Within DFT-r2SCAN, Au5Sn with Cu on 2 of 20 Au sites is found to have a volume change on forming from the elements of -4.08 %, a heat of formation of -0.0264 eV/atom and an energy above competing phases of 0.0470 eV/atom.
Pt5Ga3 with Al on 4 of 9 Ga sites was studied in DFT-r2SCAN, where its volume change on forming from the elements equals -9.19 %, its heat of formation equals -0.7537 eV/atom and its energy above competing phases equals 0.0116 eV/atom.
Within DFT-r2SCAN, co-substituted PdSn₄ (Co on 1/4 Pd sites, In on 5/16 Sn sites) (remark: it fails the test of stability) is found to have a volume change on forming from the elements of -2.74 %, a heat of formation of -0.2055 eV/atom and an energy above competing phases of 0.0153 eV/atom.
co-substituted Ni₃Sn₄ (Cu on 1/9 Ni sites, Zn on 6/12 Sn sites) was studied in DFT-r2SCAN (remark: it fails the test of stability), where its volume change on forming from the elements equals -2.07 %, its heat of formation equals -0.118 eV/atom and its energy above competing phases equals 0.11 eV/atom.
Within DFT-r2SCAN, PdSn with Au substituted for 2 of the 12 Pd atoms is found to have a volume change on forming from the elements of -4.40 %, a heat of formation of -0.496 eV/atom and an energy above competing phases of 0.015 eV/atom.
Within DFT-r2SCAN, Pt3Al with Au on 12 of 24 Pt sites (remark: it fails the test of stability) is found to have a volume change on forming from the elements of -3.49 %, a heat of formation of -0.5169 eV/atom and an energy above competing phases of 0.1021 eV/atom.
Au5Sn with Fe on 4 of 20 Au sites was studied in DFT-r2SCAN (remark: it fails the test of stability), where its volume change on forming from the elements equals -3.07 %, its heat of formation equals 0.0364 eV/atom and its energy above competing phases equals 0.101 eV/atom.
Within DFT-r2SCAN, the compound Pt₇Zn₁₂ is found to have a volume change on forming from the elements of -0.798 %, a heat of formation of -994 kJ/mol, an energy above competing phases of -139 kJ/mol, a Young's modulus of 157 GPa, a bulk modulus of 160 GPa and a shear modulus of 59 GPa.
NiAl₃ with Ag substituted for 4 of the 8 Ni atoms was studied in DFT-r2SCAN (remark: it fails the test of stability), where its volume change on forming from the elements equals 2.94 %, its heat of formation equals -0.148 eV/atom and its energy above competing phases equals 0.064 eV/atom.